Task: estimate the PBE0 result for S on N's site next to a vacancy of B in BN (F-43m) (remark: S_N–v_B(0) has rearranged away from the named sites).
Answer: transition level above valence band (+1/0) 1.14 eV and transition level above valence band (0/-1) 2.93 eV

Q: What does r²SCAN+rVV10 give for (NO2)BF4 (P21/c)?
A: The bulk modulus is 21 GPa.